DFT results

Calculations on trigonal Zr3O (space group No. 162) with r²SCAN yield a compression modulus of 141 GPa.
Calculations on Sr(NO2)2·H2O (space group P21) with r²SCAN yield a compression modulus of 36 GPa.